Calculated properties

Cd2GeSe4 (Fmm2) by MACE-MPA-0 (machine-learned potential) → volume of the conventional unit cell (Z = 4) 838.8 Å³